Calculated properties

W2Mo in Cmmm
functional: PBEsol+DMFT
electronic heat capacity coefficient γ: 3.864 mJ/(mol K²)

RhNi2S4 in Imma
functional: DFT-r2SCAN
energy above hull: 0.0 meV/atom
cohesive energy: 4.33 eV/atom
states at Fermi level: 0.51 per eV per atom
unenhanced Sommerfeld coefficient: 8.33 mJ/(mol K²)
density: 5.32 g/cm³

Ni3BaSb2 in C2/m
functional: DFT-r2SCAN
energy above hull: 63 meV/atom
cohesive energy: 3.95 eV/atom
states at Fermi level: 0.60 per eV per atom
unenhanced Sommerfeld coefficient: 8.52 mJ/(mol K²)
density: 7.33 g/cm³
formation energy with spin-orbit coupling: -0.436 eV/atom

Fe5NbZr2B2 in P4/mbm
functional: DFT-r2SCAN
energy above hull: 217 meV/atom
cohesive energy: 5.56 eV/atom
states at Fermi level: 0.36 per eV per atom
unenhanced Sommerfeld coefficient: 8.4 mJ/(mol K²)
density: 8.08 g/cm³

amorphous Zn40Sn39Mg21 oxide
functional: r²SCAN+rVV10
remark: a learned potential made the glass
vibrational entropy at 300 K: 2.44 k_B per atom
zero-point energy: 65.2 meV/atom

Zn5Sr in Pnma
functional: r²SCAN, harmonic, at constant volume
harmonic heat capacity at 298 K by r2SCAN: 144.0 J/(mol K)

NbNiSr2O6 in C2/m
functional: r²SCAN+U
energy above hull: 9 meV/atom
states at Fermi level: 0.14 per eV per atom
unenhanced Sommerfeld coefficient: 3.2 mJ/(mol K²)
density: 5.81 g/cm³

Mn3Co4Al in I4/mmm
functional: DFT-r2SCAN
isochoric heat capacity (50 K): 16.8 J/(mol K)
isochoric heat capacity (100 K): 82.4 J/(mol K)
isochoric heat capacity (200 K): 154.4 J/(mol K)
isochoric heat capacity (298 K): 176.8 J/(mol K)
isochoric heat capacity (600 K): 193.6 J/(mol K)
isochoric heat capacity (1000 K): 197.6 J/(mol K)